DFT results

Q: What does r²SCAN+rVV10 give for ZrPaFrTe5 (Pmma)?
A: The Vzz(Fr) is -1.91 ×10²¹ V/m², the asymmetry parameter of the electric field gradient at Fr is 0.86, the Vzz(Zr) is -7.02 ×10²¹ V/m², the asymmetry parameter of the electric field gradient at Zr is 0.22, the absolute value of the nuclear quadrupole coupling constant of zirconium is 29.9 MHz and the highest ν_NQR(Zr) is 8.87 MHz.